First-principles data

We ran r²SCAN+rVV10 on a film of tantalum pentoxide (111) (C2/c) on silica(110) (I-42d) and found that its shortest nearest-neighbour distance across the interface is 1.67 Å.
We ran r2SCAN on Ir2SnSi (Pmmn) and found that its Drude plasma frequency is 5.37 eV, its rms electron group velocity at E_F is 8.61 ×10⁵ m/s, its figure of merit ρ_0λ is 15.6 ×10⁻¹⁶ Ω m², its lowest Drude plasma frequency is 4.13 eV, its ω_p,max is 6.10 eV and its figure of merit ρλ along the optimal transport axis is 12.5 ×10⁻¹⁶ Ω m².
We ran r²SCAN+U on KNaNpCl6 (P-31c) and found that its width of the fully spin-polarized energy window below the VBM is 0.64 eV and its opposite-spin conduction band edge above the CBM is 0.65 eV.
We ran GW (G0W0@r²SCAN) on Tm2S3 (Ia-3) (start: r²SCAN) (remark: 4f levels left out) and found that its computed electronic band gap is 3.87 eV. As measured, Tm2S3 (cubic) has a band gap of 2.43 eV.
When half-Heusler HoPtBi is calculated with r2SCAN, the modulus of rigidity is 47.3 GPa, the Young's modulus (Y) is 123 GPa, the Poisson's ratio is 0.30, the mass per unit volume is 12.7 g/cc, the B is 101 GPa and the Ranganathan–Ostoja-Starzewski anisotropy index is 0.00.
We ran r2SCAN on Au8Al3 (R-3c) and found that its E_f is -0.27 eV per atom.
We ran r2SCAN on Mg5Hf9N14 (C2/m) and found that its V/N is 11.2 Å^3/atom.
When Ca6Ni2Sn (Immm) is calculated with r2SCAN, the imaginary part of the interband dielectric function at 0.5 eV is 45, the imaginary part of the interband dielectric function at 0.75 eV is 34, the imaginary part of the interband dielectric function at 1 eV is 25, the imaginary part of the interband dielectric function at 1.25 eV is 18, the imaginary part of the interband dielectric function at 1.5 eV is 17 and the imaginary part of the interband dielectric function at 2 eV is 14.
When La3Ni2Si2N3 (I4/mmm) is calculated with r2SCAN, the mean imaginary part of the interband dielectric function from 800 to 2500 nm is 3.4.
When MgSeO3 (Pnma) is calculated with r2SCAN, the modulus of rigidity is 61.9 GPa, the Young's modulus (Y) is 152 GPa, the Poisson's ratio is 0.23, the mass per unit volume is 4.42 g/cc, the B is 93.1 GPa and the Ranganathan–Ostoja-Starzewski anisotropy index is 0.22.
We ran r2SCAN on KLa2CuMo4O16 (P1) and found that its compression modulus is 48 GPa.
When CoNi3Si4 (R3) (under biaxial strain of +1% in the (11-20) plane) is calculated with r2SCAN, the lattice parameter a is 6.321 Å, the c-axis length is 7.715 Å, the mass per unit volume is 6.546 g/cc, the average nearest-neighbor distance is 2.331 Å, the shortest Co nearest-neighbour distance is 2.311 Å and the maximum first-shell bond length around cobalt is 2.412 Å.
We ran SevenNet-0 (machine-learned potential) on LiInS2 (P-3m1) and found that its minimum optical phonon frequency ω_min at the Γ point (imaginary modes negative) is 71.71 cm⁻¹.
When a film of iron monosilicide (110) (P2_13) on copper aluminum ditelluride (110) (I-42d) is calculated with r²SCAN+rVV10, the work of separation is 1.77 J m⁻², the shortest nearest-neighbour distance across the interface is 2.39 Å and the interface dipole is 0.89 eV.
We ran r²SCAN+U on Ni6(P3O10)(P2O7)2 (P2_1/m) and found that its mean atoms-in-molecules (AIM) basin volume for Ni is 9.3 Å3, its mean atoms-in-molecules (AIM) basin volume for P is 2.8 Å3 and its mean atoms-in-molecules (AIM) basin volume for O is 13.8 Å3.
We ran GW (G0W0@r²SCAN) on Al3AsS3 (Pmn2_1) (start: r²SCAN) and found that its computed electronic band gap is 3.02 eV.
We ran PBEsol on Ca2AuSb (P4/mmm) and found that its electronic density of states near the Fermi level (within about 0.2 eV) is 0.303 states/eV per atom, its average electron speed at the Fermi level is 6.640 10⁵ m/s, its Hill shear modulus is 21.82 GPa, its E_VRH is 57.26 GPa, its single-crystal elastic constant C11 is 78.68 GPa and its single-crystal elastic constant C12 is 25.08 GPa.
We ran r²SCAN with HSE06 band edges on S on N's site in CaCuN (P42/mmc) (in the growth that favours it most) (remark: further charges may be stable) and found that its formation energy at the VBM for charge state +1 is 1.54 eV and its formation energy at the VBM for charge state 0 is 2.91 eV.
We ran HSE06 on Sc9Al3N2 (P-3m1) (+3% biaxial strain in the (0001) plane) and found that its electronic density of states near the Fermi level (within about 0.4 eV) is 0.674 states/eV per atom.
When Y3IrB7 (Cmcm) is calculated with r2SCAN, the unscreened Drude plasma frequency ħω_p is 2.33 eV, the smallest principal Drude plasma energy ħω_p is 2.04 eV, the position of the lowest plasmon resonance is 18.51 eV, the percentage of solar radiation absorbed by an opaque slab is 55 %, the luminous transmittance of a 10 nm thick film is 35 % and the bandwidth of hyperbolic dispersion is 0.00 eV.
When Ca3UZr2N6 (C2/m) is calculated with r2SCAN, the U spin moment magnitude (with SOC) is 0.78 Bohr magnetons and the total m_s (with SOC) is 0.97 μB per formula unit.
We ran r²SCAN+U on CuMgMn3O8 (C2/m) and found that its Cu local moment is -0.68 Bohr magnetons.
We ran r2SCAN on CdGaON (Pca2_1) and found that its phonon frequency ω of the mode with the highest Raman intensity is 570 cm⁻¹, its area % of the strongest Raman peak is 32, its scattering efficiency of the strongest Raman-active phonon is 970 ×10⁻⁹ per cm per sr, its combined scattering efficiency of all Raman-active modes is 3000 ×10⁻⁹ per cm per sr and its directionally averaged high-frequency permittivity is 5.70.
We ran r²SCAN+rVV10 with HSE06 band edges on a sulfur substitutional on arsenic in LaAs2 (P2_1/c) (Wyckoff site 4e at 0.46, 0.15, 0.67, growth conditions giving the lowest defect formation energy) (remark: further charges may be stable) and found that its E_form (E_F at midgap) is 0.98 eV.